Simulation summary

r2SCAN with HSE06 band edges run on LiNbO3-type MgSnO3, lithium replacing magnesium (Li_Mg) (remark: further charges may be stable) finished: unpaired electrons (charge 0) = 1, unpaired electrons (charge -1) = 0.00
r2SCAN with HSE06 band edges run on cuprite Cu2O, zinc replacing copper (Zn_Cu) (remark: further charges may be stable) finished: unpaired electrons (charge +1) = 0.00, unpaired electrons (charge 0) = 1
r2SCAN with HSE06 band edges run on X1-Lu2SiO5, carbon replacing oxygen (C_O), site 4e at 0.29 0.06 0.3 finished: unpaired electrons (charge +4) = 0.00, unpaired electrons (charge +3) = 1, unpaired electrons (charge +2) = 0.00, unpaired electrons (charge 0) = 0.00, unpaired electrons (charge -1) = 1, unpaired electrons (charge -2) = 0.00
r2SCAN with HSE06 band edges run on tetragonal Sm2Ti2O5S2 (I4/mmm), sulfur on the oxygen site (S_O), site 2a at 0 0 0 finished: unpaired electrons (charge +1) = 1, unpaired electrons (charge 0) = 0.00
r2SCAN with HSE06 band edges run on olivine-type Mg2SiS4 (Pnma), S on Si's site finished: unpaired electrons (charge +2) = 0.00, unpaired electrons (charge 0) = 0.00, unpaired electrons (charge -1) = 1, unpaired electrons (charge -2) = 0.00, unpaired electrons (charge -4) = 0.00
r2SCAN with HSE06 band edges run on chalcopyrite MgGeP2, antimony replacing germanium (Sb_Ge) finished: unpaired electrons (charge +1) = 0.00, unpaired electrons (charge 0) = 1, unpaired electrons (charge -1) = 0.00
r2SCAN with HSE06 band edges run on alpha-Mg2V2O7 (P21/c), vacant magnesium site (Va_Mg), site 4e at 0.31 0.11 0.18 finished: unpaired electrons (charge +3) = 1, unpaired electrons (charge +2) = 0.00, unpaired electrons (charge +1) = 1, unpaired electrons (charge 0) = 0.00, unpaired electrons (charge -2) = 0.00
r2SCAN with HSE06 band edges run on orthorhombic MgB2C2 (Cmce), carbon on the boron site (C_B), site 8e at 0.25 0.09 0.25 finished: unpaired electrons (charge +1) = 0.00, unpaired electrons (charge 0) = 1
r2SCAN with HSE06 band edges run on MgZrN2 (R-3m), N vacancy (remark: further charges may be stable) finished: unpaired electrons (charge +3) = 0.00, unpaired electrons (charge +2) = 1, unpaired electrons (charge +1) = 0.00
r2SCAN with HSE06 band edges run on Sr2DyNbO6 (P21/c), V on Nb's site (remark: further charges may be stable) finished: unpaired electrons (charge +2) = 0.00, unpaired electrons (charge 0) = 0.00, unpaired electrons (charge -1) = 1, unpaired electrons (charge -2) = 2
r2SCAN with HSE06 band edges run on double perovskite Ba2YSbO6, tungsten replacing antimony (W_Sb) (remark: further charges may be stable) finished: unpaired electrons (charge +1) = 0.00, unpaired electrons (charge 0) = 1, unpaired electrons (charge -1) = 2
r2SCAN with HSE06 band edges run on La2NBr2F (Ibam), La vacancy (remark: further charges may be stable) finished: unpaired electrons (charge +3) = 0.00, unpaired electrons (charge +2) = 1, unpaired electrons (charge -3) = 0.00
r2SCAN with HSE06 band edges run on monoclinic strontium phosphide (SrP2) (P21/c), nitrogen replacing phosphorus (N_P), site 4e at 0.29 0.63 0.93 finished: unpaired electrons (charge +1) = 1, unpaired electrons (charge 0) = 0.00, unpaired electrons (charge -2) = 0.00
r2SCAN with HSE06 band edges run on cubic aluminum nitride (AlN) (F-43m), phosphorus replacing nitrogen (P_N) (remark: further charges may be stable) finished: unpaired electrons (charge +4) = 0.00, unpaired electrons (charge +2) = 2, unpaired electrons (charge +1) = 1, unpaired electrons (charge 0) = 0.00
r2SCAN+rVV10 with HSE06 band edges run on orthorhombic Ag2CdSnSe2S2 (Fmm2), vacant cadmium site (Va_Cd) finished: unpaired electrons (charge 0) = 0.00, unpaired electrons (charge -1) = 1, unpaired electrons (charge -2) = 0.00
r2SCAN with HSE06 band edges run on monoclinic Ga4SiO8 (C2/m), silicon self-interstitial (Si_i) finished: unpaired electrons (charge +4) = 0.00, unpaired electrons (charge +2) = 0.00, unpaired electrons (charge +1) = 1, unpaired electrons (charge 0) = 0.00, unpaired electrons (charge -1) = 1